Simulation summary

Q: What does r2SCAN+rVV10 give for EuBr2 [P4/n]?
A: The conventional cell volume is 916.5 Å³, the number of atoms in the cell is 30 and the volume per atom is 30.55 Å³.

Q: What does DFT (r2SCAN) give for Fe5ZnAl6 [Cmmm]?
A: The conventional cell volume (Z = 2) is 310.6 Å³.

Task: estimate the DFT (LDA) result for WGeSi [Cm].
Answer: conventional cell volume 251.3 Å³ and number of formula units Z 6

Q: What does PET-MAD-S 1.6 (machine-learned potential) give for YScN2 [C2/m]?
A: The volume of the conventional unit cell (Z = 4) is 209.2 Å³ and the volume per atom is 13.07 Å³.